Calculated properties

* Bi2InS4 (Pbam): r²SCAN+rVV10 unit cell volume (14 atoms) 337.5 Å³, volume per atom 24.11 Å³
* NbWS4 (P-6m2): vdW-DF unit cell volume 122.8 Å³, number of formula units Z 1
* AuCs₃Cl₂ (P4/mmm, No. 123): r2SCAN unit cell volume (6 atoms) 220.3 Å³, volume per atom 36.71 Å³
* Zr₂HfGeO₈ (P-4m2, No. 115): PBEsol unit cell volume 129.6 Å³, number of atoms in the cell 12
* Hg₂SnCs₂Te₄ (C2/m, No. 12): HSE06 unit cell volume 699.3 Å³, number of formula units Z 2, volume per atom 38.85 Å³
* GeSi (P-6m2): HSE06 unit cell volume (4 atoms) 85.60 Å³
* ordered W₀.₅Mo₀.₅S₂ (Cm, No. 8): r²SCAN+D3(BJ) unit cell volume 214.7 Å³, number of atoms in the cell 12
* LiAgB2Te4 (I-4): r2SCAN unit cell volume 381.9 Å³, number of formula units Z 2
* Ir₃Lu₅ (P6₃/mcm, No. 193): r²SCAN+rVV10 unit cell volume (16 atoms) 339.8 Å³
* K2Sb2B2O7 (P-3m1): r²SCAN+rVV10 unit cell volume (13 atoms) 174.1 Å³, volume per atom 13.39 Å³
* BaAc8Ir4 (C2/m): r2SCAN unit cell volume 1039 Å³, number of atoms in the cell 26, volume per atom 39.98 Å³
* Zn₁₅Mg₂Ca₂ (R-3m, No. 166): r2SCAN unit cell volume (hexagonal axes) 936.5 Å³, number of atoms in the cell 57